First-principles data

crystal	space group	case	method	remark	result
LaAg2Sn	Fm-3m	-	r²SCAN	-	rigidity modulus 19.1 GPa; Young modulus 52.7 GPa; Poisson's ratio 0.38; density 8.41 g/cc; incompressibility K 73.3 GPa; universal anisotropy index A^U 0.38
Sc7Ir2S2	Imm2	-	r²SCAN	-	product of resistivity and electron mean free path along the least favourable axis 112 ×10⁻¹⁶ Ω m²
Cs4IrO4	C2/m, #12	-	r²SCAN	-	volume 25 Å3/atom
La3Ru2Ag	P4/mmm, #123	-	r²SCAN	-	Ag 4d orbital occupancy per atom 9.8; DOS-weighted average of E − EF over occupied Ag 4d states -5.08 eV
nickel pyrovanadate (Ni2V2O7)	C2/c, #15	-	r2SCAN+U	-	computed smallest direct band-gap energy Eg,dir 2.78 eV
ScNiBi(110) with a FeNi(100) overlayer	-	-	r2SCAN+rVV10	this method failed a lab check: work of separation	work of separation 3.07 J/m^2
CoNi2Bi2S2	C2/m, #12	-	r²SCAN	-	DOS at EF with SOC 0.40 per eV per atom
Sc2InSn2	P4/mbm, #127	-	r²SCAN	-	computed band gap Eg 0.0 eV
Sc2OSe2	Ibam, #72	-	r²SCAN	-	bulk modulus B 98 GPa
MgNi3P2	C2/m, #12	-	r²SCAN	-	imaginary part of the dielectric constant due to interband transitions at 0.5 eV 48; imaginary part of the dielectric constant due to interband transitions at 0.75 eV 35; imaginary part of the dielectric constant due to interband transitions at 1 eV 33; imaginary part of the dielectric constant due to interband transitions at 1.25 eV 27; imaginary part of the dielectric constant due to interband transitions at 1.5 eV 27; imaginary part of the dielectric constant due to interband transitions at 2 eV 17
HfZrPdAu	P4mm, #99	-	r²SCAN	-	average interband ε₂ between 800 and 2500 nm 33
Hf3Fe2Ag	P4/mmm, #123	-	r²SCAN	-	single-crystal elastic constant C11 224 GPa; single-crystal elastic constant C12 77.0 GPa; single-crystal elastic constant C13 95.2 GPa; single-crystal elastic constant C33 203 GPa; single-crystal elastic constant C44 54.0 GPa; single-crystal elastic constant C66 48.2 GPa
SrPuGeO5	C2/c, #15	-	r²SCAN	-	net spin moment 0.5 Bohr magnetons per atom
NdPtGe2	Immm, #71	-	r²SCAN	-	imaginary part of the dielectric constant due to interband transitions at 3 eV 16; imaginary part of the dielectric constant due to interband transitions at 5 eV 9.9
Ti4Fe	I4/m, #87	(001) in-plane biaxial strain of +1.6%	MACE-MPA-0 (machine-learned potential)	-	volume 16 Å3/atom
SrCaSn2Br8	P2/m, #10	-	r2SCAN+rVV10	-	energy above the convex hull 51 meV per atom; energy of cohesion 3.46 eV per atom; density 4.02 g/cc; ΔEf with SOC -1.537 eV per atom
strontium tungstate (SrWO4)	P4/nbm, #125	CB electrons	r2SCAN + SOC	-	absolute Seebeck coefficient S(T = 600 K) at doping level N = 1e+18 cm⁻³ -639 μV K⁻¹; absolute Seebeck coefficient S(T = 600 K) at doping level N = 1e+19 cm⁻³ -441 μV K⁻¹; absolute Seebeck coefficient S(T = 600 K) at doping level N = 1e+20 cm⁻³ -250 μV K⁻¹; absolute Seebeck coefficient S(T = 600 K) at doping level N = 1e+21 cm⁻³ -103 μV K⁻¹
Ia-3 La2O3(110) on Cmce P(010)	-	-	r2SCAN+rVV10	-	work of separation 0.44 J/m^2; shortest interatomic distance across the interface 2.96 Å; interface dipole potential step ΔV -0.78 eV
melilite-type Y2Be2GeO7	-	-	r²SCAN	-	frequency of the highest phonon mode 1030 cm⁻¹; frequency of the uppermost LO branch as q → 0 1023 cm⁻¹; average phonon frequency ⟨ω⟩ 451 cm⁻¹; Debye temperature from the mean phonon frequency 865 K; maximum phonon gap 55 cm⁻¹; phonon zero-point energy EZP 83.9 meV per atom
SrAuZnSn2	I-4m2, #119	-	r²SCAN	-	formation energy per atom -0.5 eV per atom
Mg6Te5Se	C2/m, #12	+3.6% [001]/[010] shear strain	PBEsol+D3(BJ)	-	computed band gap Eg 0.3 eV
nickel aluminate (NiAl2O4)	I41/amd, #141	substitutional Cu on the Al site (Cu_{Al}), substituted fraction x = 1/8	HSE	-	density of states N(E) averaged over approximately EF ± 0.4 eV 0.007 states/eV per atom; cell spin magnetic moment 10 μ_B; highest spin moment of any atom 1.739 μ_B
BaTe2O6	Cmcm, #63	-	r2SCANh	-	net spin moment 0.0 Bohr magnetons per atom
Ti6InGa	Pm-3, #200	-	r²SCAN	-	volume 17 Å3/atom